Calculated properties

CmSiS3 (P21/c)
functional: r2SCAN
valence-band effective DOS at room temperature: 2.1e+19 per cm³
energy separation to the next valence band of the same spin: 0.26 eV
energy offset to the valence-band maximum of the other spin channel: 0.10 eV

Tl2UI4Br2 (C2/m)
functional: r²SCAN+U
valence-band effective DOS at room temperature: 1.3e+20 per cm³
energy separation to the next valence band of the same spin: 0.02 eV
energy offset to the valence-band maximum of the other spin channel: 0.25 eV

CsCoSbCl6 (P312)
functional: r²SCAN+U+rVV10
valence-band effective DOS at room temperature: 1.2e+21 per cm³
energy separation to the next valence band of the same spin: 0.86 eV
energy offset to the valence-band maximum of the other spin channel: 0.08 eV

TiVO4 (Pmn21)
functional: r²SCAN+U
valence-band effective DOS at room temperature: 2.5e+20 per cm³
energy separation to the next valence band of the same spin: 0.00 eV
energy offset to the valence-band maximum of the other spin channel: 1.54 eV

F$_6$Rb$_3$W (P4/mnc)
functional: r²SCAN+U
valence-band effective DOS at room temperature: 2.5e+21 per cm³
energy separation to the next valence band of the same spin: 0.00 eV